PBE0 predicts that Ti5Si3 (P6_3/mcm, no. 193) has a Ti spin magnetic moment ms of 0.00 μ_B.